Computed values

| crystal | symmetry | system | theory | Seebeck coefficient with 10¹⁹ electrons per cm³ at 900 K by AMSET [μV/K] | peak power factor with electrons at 900 K by AMSET [μW/(cm K²)] | peak power factor with electrons at 900 K by AMSET along the best axis [μW/(cm K²)] | ratio of the best axis's peak power factor with electrons at 900 K by AMSET to the worst axis's at that doping | peak figure of merit with electrons at 900 K for an assumed lattice |
|---|---|---|---|---|---|---|---|---|
| monoclinic KCaBiCl6 (potassium calcium bismuth chloride) | P21, No. 4 | temperature: 900, bands: hse06, carriers: electrons, doping: 19 | AMSET without the carriers' screening of phonons (r2SCAN's bands fitted to HSE06's, with spin-orbit coupling) | -544 | 0.2 | 0.3 | 1.3 | 0.02 |